DFT results

Compound, Space group, Case, Theory, Remark, Result
ZnSrSbF, #129, -, r2SCAN, -, enthalpy of formation -1.98 eV/atom
hexagonal Ti₂InN(0001)/orthorhombic IrSi(010) stack, -, -, r2SCAN+rVV10, -, interface separation energy 5.22 J m⁻²; minimum interfacial distance 2.49 Å; CPD -0.0554 eV
CoAsS, Pca21, electrons, r2SCAN + SOC, "The undoped crystal's own electrons and holes change the coefficient by 10 μV/K or more up to 10¹⁹ per cm³ at 900 K, and the second set's often at heavier doping and lower temperature too. Those values hang on the gap, and on giving electrons and holes the same relaxation time. r2SCAN usually makes a gap too narrow. HSE06 gives these bands a gap of 1.73 eV", Seebeck coefficient S at T = 600 K and doping concentration 1e+18 cm⁻³ -796 μV K⁻¹; Seebeck coefficient S at T = 600 K and doping concentration 1e+19 cm⁻³ -598 μV K⁻¹; Seebeck coefficient S at T = 600 K and doping concentration 1e+20 cm⁻³ -401 μV K⁻¹; Seebeck coefficient S at T = 600 K and doping concentration 1e+21 cm⁻³ -209 μV K⁻¹
Pt₆MnY, #123, -, r2SCAN, -, reflectivity (450 nm) 62 %; reflectivity (550 nm) 57 %; reflectivity (633 nm) 54 %; reflectivity (650 nm) 54 %
Al2Te2Se, Imm2, "(010) surface, ending in AlTe over Se, from the bulk band edges", HSE06, -, valence band maximum below the vacuum level 6.37 eV
W₁₂In₇ZnO₄₈, #1, -, r2SCAN, -, atomic volume 18.2 Å³ per atom
CdBiAsO5, P-1, +3% biaxial strain in the (001) plane, PBEsol, doubtful, harmonic mean of the directional hole effective masses 3.076 m_0
TaRuPd2, P4/mmm, -, r2SCAN, -, interband imaginary permittivity ε″ at 0.5 eV 28; interband imaginary permittivity ε″ at 0.75 eV 32; interband imaginary permittivity ε″ at 1 eV 36; interband imaginary permittivity ε″ at 1.25 eV 31; interband imaginary permittivity ε″ at 1.5 eV 34; interband imaginary permittivity ε″ at 2 eV 42